Simulation summary

At the r2SCAN+U level, 2H delafossite CuFeO₂ shows a volume of the unit cell of 91.44 Å³ and a number of atoms in the cell of 8.
At the r2SCAN meta-GGA level, Sr₃MgSi₂O₈ in No. 164 shows a volume of the unit cell of 178.1 Å³ and a number of formula units Z of 1.
According to HSE06 hybrid DFT, LaYO₂(O₂) in No. 11 has a volume of the unit cell of 168.8 Å³ and a number of formula units Z of 2.
At the DFT (PBEsol) level, Zr₃C₂O in No. 12 shows a volume of the unit cell of 299.2 Å³ and a number of atoms in the cell of 24.
According to DFT (PBEsol), NiAg in P-6m2 has a volume of the unit cell of 27.19 Å³ and a number of formula units Z of 1.
According to r2SCAN+rVV10, Ag₅Br₅Cl₂ in No. 2 has a volume of the unit cell of 293.0 Å³ and a number of atoms in the cell of 12.
At the WC level, BP in P-6m2 shows a volume of the unit cell of 20.56 Å³ and a number of atoms in the cell of 2.
At the MACE-MPA-0 (machine-learned potential) level, Pb₂BiVO₆ in No. 123 (remark: not the ground state) shows a volume of the unit cell of 147.7 Å³ and a number of formula units Z of 1.
At the HSE06 hybrid DFT level, TaN in P63/mmc shows a volume of the unit cell of 41.98 Å³, a number of atoms in the cell of 4 and a volume per atom of 10.49 Å³.
According to r2SCAN meta-GGA, Ba₂HfZrN₄ in No. 51 has a volume of the unit cell (16 atoms) of 289.4 Å³.
At the r2SCAN meta-GGA level, BaSrMn₂P₄ in No. 38 shows a volume of the unit cell (32 atoms) of 731.5 Å³ and a volume per atom of 22.86 Å³.
According to BEEF-vdW, LaIrSb₂ in No. 129 has a volume of the unit cell (8 atoms) of 202.9 Å³ and a volume per atom of 25.36 Å³.
At the MACE-MPA-0 (machine-learned potential) level, Cd₃Al₂SnO₈ in No. 8 shows a volume of the unit cell of 356.6 Å³ and a number of atoms in the cell of 28.
According to HSE06 hybrid DFT, InGa₂P₂As in No. 44 has a volume of the unit cell (Z = 2) of 274.9 Å³.
According to SevenNet-0 (machine-learned potential), CdGeAs₂ in No. 38 has a volume of the unit cell (32 atoms) of 857.7 Å³.
According to SevenNet-l3i5 (machine-learned potential), cubic pyrochlore Sc₂Ge₂O₇ has a volume of the unit cell (88 atoms) of 920.8 Å³.
According to r2SCAN meta-GGA, RuPtSn₂ in No. 164 has a volume of the unit cell of 78.36 Å³, a number of atoms in the cell of 4 and a volume per atom of 19.59 Å³.
At the PET-OMAD-S (machine-learned potential) level, Cd₂SeTe in No. 122 shows a volume of the unit cell of 496.8 Å³ and a number of formula units Z of 4.
At the DFT (PBEsol) level, wurtzite InAs in No. 186 shows a volume of the unit cell of 113.0 Å³ and a number of formula units Z of 2.
According to vdW-DF3-opt2, PbTe₂ in No. 164 has a volume of the unit cell (Z = 1) of 99.18 Å³.
According to r2SCAN+SOC, Y₄CNS₂ in No. 10 has a volume of the unit cell of 146.5 Å³ and a number of atoms in the cell of 8.
According to r2SCAN+rVV10, BaPb2S3 in Cmcm has a volume of the unit cell (Z = 4) of 680.6 Å³.
According to r2SCAN meta-GGA, CaY₂BiO₆ in No. 146 has a volume of the unit cell (hexagonal axes, 30 atoms) of 445.5 Å³.
At the PBE+U level, Gd2OTe2 in P21/c shows a volume of the unit cell of 520.8 Å³ and a number of formula units Z of 4.
At the HSE06 hybrid DFT level, CsAuHgTe₂ in No. 67 shows a volume of the unit cell of 779.3 Å³ and a number of formula units Z of 4.
At the CHGNet 0.3.0 (machine-learned potential) level, Sc₂NiInO₆ in No. 146 shows a volume of the unit cell (hexagonal axes) of 352.3 Å³ and a number of formula units Z of 3.
At the r2SCAN meta-GGA level, YLuCu4O8 in I-4 shows a volume of the unit cell (28 atoms) of 300.0 Å³ and a volume per atom of 10.71 Å³.
At the r2SCAN meta-GGA level, Ni2AgSn in Fm-3m shows a volume of the unit cell (Z = 4) of 229.4 Å³.
According to r2SCAN+U+rVV10, BiNi₂AlO₆ in No. 14 has a volume of the unit cell (40 atoms) of 407.6 Å³.
According to r2SCAN meta-GGA, ordered Zn₃In₀.₂₅Ga₁.₇₅ in No. 166 has a volume of the unit cell (hexagonal axes) of 1023 Å³ and a number of atoms in the cell of 60.
According to DFT (PBEsol), Ba₂CuAl₂ in No. 166 has a volume of the unit cell (hexagonal axes) of 474.5 Å³, a number of formula units Z of 3 and a volume per atom of 31.64 Å³.
According to r2SCAN meta-GGA, Sr₃La₂Sb₄ in No. 19 has a volume of the unit cell (36 atoms) of 1275 Å³.